Formula  Space group  Theory  Result
Cu2ZnTiS2Se2  Fmm2  r²SCAN  unit-cell volume 649.7 Å³; number of formula units Z 4
Sr3CdBr8  R-3m  vdW-DF3-opt2  unit-cell volume (hexagonal axes, Z = 3) 1227 Å³
ordered WGe0.5Si1.5  Amm2  MACE-MPA-0 (machine-learned potential)  unit-cell volume 167.0 Å³; number of atoms in the cell 12; volume per atom 13.91 Å³
Pb2Cd4SSe5  P3m1  r2SCAN+rVV10  unit-cell volume (12 atoms) 369.5 Å³
orthorhombic NiGe  Pnma  MACE-MPA-0 (machine-learned potential)  unit-cell volume (Z = 4) 109.8 Å³; volume per atom 13.72 Å³
RbLiMgCl4  I4mm  rSCAN  unit-cell volume (Z = 2) 378.8 Å³
SnZrS4  P-3m1  DFT-LDA  unit-cell volume (Z = 2) 254.7 Å³
Ba5Hg3O  I4/mcm  r2SCAN+rVV10  unit-cell volume 1331 Å³; number of formula units Z 4; volume per atom 36.97 Å³
YCuSTe  P21/c  PET-OMat-S (machine-learned potential)  unit-cell volume 351.4 Å³; number of atoms in the cell 16; volume per atom 21.96 Å³
HfMoSi  Fmmm  PET-OMAD-S (machine-learned potential)  unit-cell volume (24 atoms) 381.1 Å³
ordered VMo0.5W0.5  Pmmm  HSE  unit-cell volume (4 atoms) 57.36 Å³
KBiZr2O6  I-42m  r²SCAN  unit-cell volume 274.9 Å³; number of atoms in the cell 20
CsMgTlTe2  C2/m  GGA-PBEsol  unit-cell volume (20 atoms) 780.4 Å³
Sc2PdSb3  P-4m2  GGA-PBEsol  unit-cell volume (6 atoms) 131.8 Å³
Cs2RbAlF6  Fm-3m  TM  unit-cell volume (Z = 4) 720.5 Å³
Mn2TiO4  Pnma  r2SCAN+U  unit-cell volume 347.2 Å³; number of atoms in the cell 28
Tm2In3  Fdd2  r²SCAN  unit-cell volume (Z = 8) 1004 Å³
CuGa2AsTe2  F222  optPBE-vdW  unit-cell volume (24 atoms) 652.4 Å³
NaLa2FeO6  R-3  SevenNet-0 (machine-learned potential)  unit-cell volume (hexagonal axes, 30 atoms) 386.9 Å³
luzonite-type Al0.25Ga0.75As  -  GFN1-xTB (tight binding)  unit-cell volume 187.2 Å³; number of atoms in the cell 8
NaAg3C4N4S4  P1  GGA-PBEsol  unit-cell volume 290.6 Å³; number of atoms in the cell 16
Y3Al4C5  P63/mmc  r²SCAN  unit-cell volume 324.0 Å³; number of formula units Z 2
Ta2S5  C2/m  GGA-PBEsol  unit-cell volume (14 atoms) 349.6 Å³; volume per atom 24.97 Å³
Rb2InH2(BH4)  P21/m  r2SCANh  unit-cell volume 375.2 Å³; number of atoms in the cell 20; volume per atom 18.76 Å³